First-principles data

We ran PBEsol+SOC on Pb₂GeTe₂F₂ in P4̄m2, No. 115 and found that its unit cell volume (7 atoms) is 174.7 Å³. We ran MACE-MPA-0+D3(BJ) (machine-learned potential) on Y₂BiSb₃O₈Br₂ in I4mm, No. 107 and found that its unit cell volume is 519.1 Å³ and its number of formula units Z is 2.